Calculations on BeIn₂F₄ (P2₁/m) with r²SCAN yield a conventional cell volume of 249.6 Å³ and a number of formula units Z of 2. With r²SCAN, we obtain for NiPd₃Au₃Al (Ama2) a cell volume (Z = 4) of 485.2 Å³. With HSE06, we obtain for Y₃Sc₂AlN₆ (Pmm2) a cell volume V of 150.2 Å³ and a number of atoms in the cell of 12. With vdW-DF3-opt2, we obtain for Tl2Ge7S8 (P21/c) a unit cell volume of 1524 Å³ and a number of atoms in the cell of 68. With r²SCAN, we obtain for ZrMo₃N₄ (Pm3̄m) a unit cell volume (Z = 1) of 86.16 Å³. Calculations on Ba₂Bi₂O₅ (P2₁/c) with r²SCAN yield a unit cell volume of 339.3 Å³ and a number of atoms in the cell of 18. With HISS, we obtain for ordered Ba₀.₅Ca₀.₅Pb₂ (Pnma) a unit cell volume (24 atoms) of 813.6 Å³ and a volume per atom of 33.90 Å³. Calculations on Hf₃Ni₄Ge₂Si₂ (Immm) with PBE yield a unit cell volume of 318.6 Å³ and a number of formula units Z of 2.